First-principles data

SrYAgSe$_{3}$ (P2$_{1}$/m) by r²SCAN+rVV10 -> elastic constant (C11) 63.3 GPa, elastic constant (C12) 30.1 GPa, elastic constant (C13) 37.6 GPa, elastic constant (C22) 107 GPa, elastic constant (C23) 33.6 GPa, elastic constant (C33) 86.3 GPa
Sr$_{3}$Pd$_{2}$Sn$_{4}$ (C2/m) by r2SCAN -> elastic constant (C44) 32.0 GPa, elastic constant (C55) 29.6 GPa, elastic constant (C66) 32.8 GPa, elastic constant (C15) -12.5 GPa, elastic constant (C25) -7.7 GPa, elastic constant (C35) -12.8 GPa
Na$_{2}$CrCl$_{4}$ (P2$_{1}$/c) by r²SCAN+U -> elastic constant (C44) 15.8 GPa, elastic constant (C55) 10.8 GPa, elastic constant (C66) 15.7 GPa, elastic constant (C15) 4.2 GPa, elastic constant (C25) 0.3 GPa, elastic constant (C35) 3.6 GPa
Ca$_{2}$FeTeO$_{6}$ (P$\bar{1}$) by r²SCAN+U -> elastic constant (C24) -4.2 GPa, elastic constant (C25) -9.7 GPa, elastic constant (C26) -7.6 GPa, elastic constant (C34) -11.5 GPa, elastic constant (C35) 23.9 GPa, elastic constant (C36) -7.5 GPa
Y$_{6}$PSe$_{5}$ (C2/m) by r2SCAN -> elastic constant (C46) 24.5 GPa
Cd$_{3}$BeO$_{4}$ (Pmn2$_{1}$) by r2SCAN -> elastic constant (C44) 29.9 GPa, elastic constant (C55) 32.5 GPa, elastic constant (C66) 23.3 GPa
Ag2Sn3Te4 (C2/m) by r²SCAN+rVV10 -> elastic constant (C46) 17.9 GPa
rutile-type cobalt difluoride by r²SCAN+U -> elastic constant (C11) 124 GPa, elastic constant (C12) 113 GPa, elastic constant (C13) 93.8 GPa, elastic constant (C33) 209 GPa, elastic constant (C44) 38.9 GPa, elastic constant (C66) 91.7 GPa
PdTiO$_{4}$ (Cmmm) by r2SCAN -> elastic constant (C11) 516 GPa, elastic constant (C12) 32.1 GPa, elastic constant (C13) 143 GPa, elastic constant (C22) 449 GPa, elastic constant (C23) 178 GPa, elastic constant (C33) 470 GPa
Ti6MnCu (I4/mmm) by r2SCAN -> elastic constant (C11) 189 GPa, elastic constant (C12) 87.9 GPa, elastic constant (C13) 86.1 GPa, elastic constant (C33) 155 GPa, elastic constant (C44) 70.2 GPa, elastic constant (C66) 66.9 GPa
YZn$_{3}$ (Pnma) by r2SCAN -> elastic constant (C44) 45.5 GPa, elastic constant (C55) 47.0 GPa, elastic constant (C66) 62.2 GPa
BaLaPt$_{8}$B$_{2}$ (P6/mmm) by r2SCAN -> elastic constant (C11) 255 GPa, elastic constant (C12) 140 GPa, elastic constant (C13) 121 GPa, elastic constant (C33) 304 GPa, elastic constant (C44) 53.7 GPa
BaYIn (P4/nmm) by r2SCAN -> elastic constant (C11) 55.2 GPa, elastic constant (C12) 7.0 GPa, elastic constant (C13) 23.1 GPa, elastic constant (C33) 49.4 GPa, elastic constant (C44) 11.6 GPa, elastic constant (C66) 24.1 GPa
MnFe$_{3}$Te$_{4}$ (Cm) by r2SCAN -> elastic constant (C11) 48.0 GPa, elastic constant (C12) 12.9 GPa, elastic constant (C13) 18.5 GPa, elastic constant (C22) 49.4 GPa, elastic constant (C23) 18.3 GPa, elastic constant (C33) 46.7 GPa
Ag$_{2}$C$_{2}$O$_{5}$ (P1) by r2SCAN -> elastic constant (C11) 63.6 GPa, elastic constant (C12) 62.2 GPa, elastic constant (C13) 48.7 GPa, elastic constant (C22) 98.2 GPa, elastic constant (C23) 45.8 GPa, elastic constant (C33) 60.3 GPa
LiN3 (C2/m) by r2SCAN -> elastic constant (C44) 3.3 GPa, elastic constant (C55) 24.7 GPa, elastic constant (C66) 21.7 GPa, elastic constant (C15) 10.3 GPa, elastic constant (C25) 2.6 GPa, elastic constant (C35) 29.0 GPa